ordered Cs₀.₅Rb₀.₅LiS (P4mm) by PBEsol => lowest Γ-point phonon frequency excluding acoustic modes (imaginary reported as negative) 66.31 1/cm, Tr(κL)/3 at room temperature 1.699 W/m·K, κ_lat ⊥ c at room temperature 2.172 W/m·K, κL along the c axis at room temperature 0.754 W/m·K, direction-averaged lattice contribution to the thermal conductivity at room temperature with every element isotopically pure 1.709 W/m·K, orientationally averaged electronic relative permittivity εr,∞ 4.124
Ba2 Co4 La2 O11 (Pmmm) by r²SCAN => dNN(Co–O) 1.84 Å, dNN(La–O) 2.57 Å, dNN(Ba–O) 2.79 Å
Se3 Sn3 Te1 (P2₁/m) by r2SCAN+rVV10 => mean Bader atomic volume of tin 22.0 Å3, mean Bader atomic volume of tellurium 34.3 Å3, mean Bader atomic volume of selenium 34.9 Å3
NiAs-type titanium monosulfide by r²SCAN (remark: metallic, and in good metals electrons carry most of the heat) => electronic contribution to the thermal conductivity at room temperature (Wiedemann–Franz law) 14 W/m·K, bulk-to-shear modulus ratio 1.77, longitudinal elastic wave velocity (vl) 7.55 km s⁻¹, shear-wave speed cs 4.28 km s⁻¹, mean acoustic wave velocity 4.76 km s⁻¹, θD 577 K, κL,min 1.5 W/m·K
Nb2 Ru9 V1 (P4/mmm) by r²SCAN => reflectance (λ = 450 nm) 69 %, reflectance (λ = 550 nm) 66 %, reflectance (λ = 633 nm) 65 %, reflectance (λ = 650 nm) 66 %
La4 Rh1 (I4₁/amd) by r²SCAN => lanthanum 5d density of states at the Fermi energy per eV per lanthanum atom 0.89, lanthanum 4f density of states at the Fermi energy per eV per lanthanum atom 0.090, rhodium 4d density of states at the Fermi energy per eV per rhodium atom 0.13
Bi4 La2 O9 (P3̄c1) by r2SCAN shifted to the HSE06 gap + SOC => photon energy hν at the 1 per micron onset of direct absorption 3.16 eV, calculated absorption threshold measured from the band-gap energy 0.46 eV, photon energy hν at the 10 per micron onset of direct absorption 3.51 eV, direct-transition absorption coefficient α(589 nm) 0.00 per μm, photovoltaic efficiency limit of a 0.5 μm film from direct optical transitions 2.9 %
Au1 F6 Na1 (R3̄m), under 1.5 GPa pressure by PET-OMat-S (machine-learned potential) => lowest Γ-point phonon frequency excluding acoustic modes (imaginary reported as negative) -42.66 1/cm